Computed values

crystal, symmetry, method, magnetic moment [μB/formula unit]
ScAsTe, Pnma, DFT (r2SCAN), 0.00
La4FeBi2, I4/mmm, r²SCAN+rVV10, 0.2
Pd3Ni3Ge2As, P-62m, DFT (r2SCAN), 0.00
Bi2CoFeO6, Cm, hybrid DFT (HSE06), 0.00